First-principles data

r2SCAN gives Ga5Au2SnSb (#44) a volume of the conventional unit cell (Z = 2) of 397.2 Å³ and a volume per atom of 22.07 Å³.
r2SCAN gives MgInGa2 (Cmcm) a volume of the conventional unit cell of 336.3 Å³ and a number of atoms in the cell of 16.
PBEsol predicts that Ba2ClF3 (#224) has a volume of the conventional unit cell (12 atoms) of 275.7 Å³.
r²SCAN+rVV10 gives BaSrLuBiO6 (Pc) a volume of the conventional unit cell (20 atoms) of 297.6 Å³.
MACE-MPA-0 (machine-learned potential) predicts that HfMn2Al4 (#139) has a volume of the conventional unit cell of 209.6 Å³ and a number of formula units Z of 2.
GFN1-xTB (tight binding) predicts that WV3N4 (P-3m1) has a volume of the conventional unit cell (Z = 1) of 67.50 Å³.
SevenNet-l3i5 (machine-learned potential) predicts that Pd4ZnO8 (R-3m) has a volume of the conventional unit cell (hexagonal axes) of 502.3 Å³ and a number of formula units Z of 3.
PET-OMat-S (machine-learned potential) gives HfZrTiN3 (P63mc) a volume of the conventional unit cell (12 atoms) of 134.2 Å³.
r²SCAN+U gives AgMn(SO4)2 (#12) a volume of the conventional unit cell (Z = 2) of 307.4 Å³.
HSE06 gives PbSi3 (#12) a volume of the conventional unit cell (Z = 4) of 386.8 Å³.
r2SCAN predicts that CuAlGeTe4 (I-4) has a volume of the conventional unit cell (Z = 2) of 416.4 Å³ and a volume per atom of 29.74 Å³.
MACE-MPA-0 (machine-learned potential) predicts that AgPt3Cu2Al3 (#25) has a volume of the conventional unit cell (Z = 1) of 155.0 Å³.
MEAM (force field) gives Ag a volume of the conventional unit cell of 67.57 Å³ and a number of atoms in the cell of 4.
r2SCAN gives Hf2Ta3C4N (#139) a volume of the conventional unit cell of 229.4 Å³ and a number of formula units Z of 2.
r2SCAN gives TaMn3 (Fm-3m) a volume of the conventional unit cell (Z = 4) of 238.4 Å³ and a volume per atom of 14.90 Å³.
r2SCAN predicts that Sr2NiSbO6 (#225) has a volume of the conventional unit cell (Z = 4) of 480.0 Å³.
SCAN gives MgRuRhSi (#216) a volume of the conventional unit cell (Z = 4) of 205.8 Å³.
MACE-MPA-0+D3(BJ) (machine-learned potential) predicts that B4N3As (#187) has a volume of the conventional unit cell of 95.84 Å³ and a number of atoms in the cell of 8.
r²SCAN+rVV10 gives CeGdO2Br2 (#99) a volume of the conventional unit cell of 122.5 Å³ and a number of atoms in the cell of 6.
SevenNet-0 (machine-learned potential) gives ScAu2NiB (#123) a volume of the conventional unit cell of 78.24 Å³ and a number of formula units Z of 1.
r2SCAN predicts that Ti2SbP (P63/mmc) has a volume of the conventional unit cell of 144.2 Å³ and a number of atoms in the cell of 8.
PBEsol predicts that Y5ScIn2N2 (#139) has a volume of the conventional unit cell of 416.9 Å³ and a number of atoms in the cell of 20.
HSE06 predicts that Cd3Hg2Se4Te (R3m) has a volume of the conventional unit cell (hexagonal axes) of 910.7 Å³ and a number of atoms in the cell of 30.
MACE-MPA-0 (machine-learned potential) predicts that Pd2AgSn (Fm-3m) has a volume of the conventional unit cell (16 atoms) of 276.2 Å³.
r2SCAN gives In3Bi3TeSe5 (Cm) a volume of the conventional unit cell (Z = 2) of 748.6 Å³.
LDA gives high-temperature clinoenstatite (MgSiO3) (C2/c) a volume of the conventional unit cell of 419.9 Å³, a number of atoms in the cell of 40 and a volume per atom of 10.50 Å³.
PBEsol gives MoCrGe2S2 (P2/m) a volume of the conventional unit cell (6 atoms) of 102.8 Å³.
r2SCAN gives V2W4Mo3 (P-3m1) a volume of the conventional unit cell of 136.6 Å³, a number of formula units Z of 1 and a volume per atom of 15.18 Å³.
vdW-DF3-opt2 gives BaNbTe3 (#194) a volume of the conventional unit cell (10 atoms) of 315.5 Å³.
rev-vdW-DF2 predicts that Si2WGeO8 (#121) has a volume of the conventional unit cell of 296.8 Å³, a number of formula units Z of 2 and a volume per atom of 12.37 Å³.
PET-OMat-S (machine-learned potential) gives InBP2 (#156) a volume of the conventional unit cell (Z = 1) of 72.56 Å³.
PET-MAD-S 1.6 (machine-learned potential) gives BaCO3 (#167) a volume of the conventional unit cell (hexagonal axes) of 510.2 Å³, a number of atoms in the cell of 30 and a volume per atom of 17.01 Å³.